DFT results

1. NbAgRb₂S₄ (Fddd, orthorhombic), W_Nb: r²SCAN+rVV10 with HSE06 band edges transition level ε(0/1+) measured from the VBM 1.84 eV, donor ionization energy (0/1+) 1.29 eV, acceptor ionization energy (1−/0) 2.88 eV, transition level ε(1−/0) measured down from the CBM 0.25 eV
2. tantalum diselenide (P6̄2c, hexagonal): r²SCAN+D4 (remark: the magnetic order is undecided) net magnetization 0.26 μB/atom
3. InAgAu₂ (I4/mmm, tetragonal): SevenNet-l3i5 (machine-learned potential) (remark: without LO-TO splitting) ω_max(Γ) 125 cm-1
4. Co₃Ni₂O₈(100) (C2/m, monoclinic), terminated by Ni over 2 O: DFT-r2SCAN on-site magnetic moment μ of the outermost Ni atoms 1.24 μ_B, on-site magnetic moment μ of the outermost O atoms 0.05 μ_B, on-site magnetic moment μ of the outermost Co atoms 0.51 μ_B